DFT results

Compound & Space group & Theory & Result \\
\hline
BiYO3 & Pnma, #62 & r2SCAN meta-GGA & rms atomic displacement of yttrium per Cartesian direction at 0 K 0.036 Å; rms atomic displacement of bismuth per Cartesian direction at 0 K 0.032 Å; rms atomic displacement of oxygen per Cartesian direction at 0 K 0.061 Å \\
Ir2S3 & Pbcn & r2SCAN meta-GGA & rms atomic displacement of iridium per Cartesian direction at 0 K 0.025 Å; rms atomic displacement of sulfur per Cartesian direction at 0 K 0.040 Å \\